Computed values

At the r2SCAN level, ZnGe(BO3)2 [R-3] shows a volume of 9 Å³/atom.